We ran DFT (r2SCAN) on half-Heusler BiNiY (space group #216) and found that its total magnetic moment per atom is 0.00 μ_B/atom. We ran WC on ordered Mg0.25Zn0.75O (space group #156) and found that its CBM effective mass is 0.21 mₑ. We ran DFT (PBEsol) on beta-cristobalite SiO2 (space group #122) (ε = +2% along [001], all other strain components zero) and found that its directional harmonic mean hole mass ⟨1/mh*⟩⁻¹ is 2.932 mₑ, its total energy per atom referenced to zero strain is 1.461 meV atom⁻¹ and its uniaxial stress (+ tensile, − compressive) is 1.751 GPa. We ran DFT (r2SCAN) on AlOI (space group Pmmn) and found that its CBM effective mass is 0.74 mₑ. We ran DFT (r2SCAN) on EuYN2 (space group P4/nmm) and found that its ΔEf is -1.51 eV atom⁻¹. We ran DFT (PBEsol) on the Mo-Ag compound Mo3Ag (space group #221) and found that its crystal density is 10.68 g/cc, its average nearest-neighbor distance ⟨dNN⟩ is 2.791 angstrom, its a-axis lattice constant is 3.948 angstrom and its average nearest-neighbor distance at the 12-coordinate Mo site is 2.791 angstrom. We ran HSEsol on sodium magnesium gallium phosphide (NaMgGaP2) (space group #156) and found that its total magnetic moment per atom is 0.00 μ_B/atom. We ran DFT (LDA) on strontium magnesium oxide (SrMg3O4) (space group #221) and found that its mean atomic volume is 11.5 Å3/atom. When the Ac-Cu-Sn compound AcCuSn (space group #109) is calculated with DFT (r2SCAN), the crystal density is 8.28 g/cc, the cohesive energy is 4.15 eV atom⁻¹ and the total density of states (TDOS) at EF is 0.718 per eV per atom. We ran DFT (PBE) on V4SiB4 (space group #71) and found that its ΔEf is -0.69 eV atom⁻¹. When the W-Ta-Cu-Al compound WTaCuAl5 (space group #123) is calculated with DFT (PBEsol), the ρ(300 K) is 67.3 μΩ-cm. We ran DFT (r2SCAN) on lithium copper oxide (Li3CuO2) (space group #132) and found that its mean atomic volume is 9.2 Å3/atom. We ran DFT (r2SCAN) on RbTl2Cr3Se6 (space group C2/m) and found that its crystal density is 6.49 g/cc, its E_hull (compound itself excluded from the hull) is 13 meV atom⁻¹ and its cohesive energy is 3.39 eV atom⁻¹. When TaSb (space group P-6m2) is calculated with r2SCAN+rVV10, the ΔEf is 0.00 eV atom⁻¹. When Ce4PdTl12 (space group Im-3m) is calculated with PBEsol, quasi-harmonic to first order, the average linear thermal expansion coefficient at 300 K (PBEsol) is 19.3 10⁻⁶/K, the mode-averaged Grüneisen parameter at 300 K calculated with the PBEsol functional is 2.06 and the PBEsol temperature derivative of pressure at constant volume at 300 K is 3.39 MPa/K. We ran DFT (r2SCAN) on NaZnP (space group P4/nmm) and found that its mean atomic volume is 18.6 Å3/atom.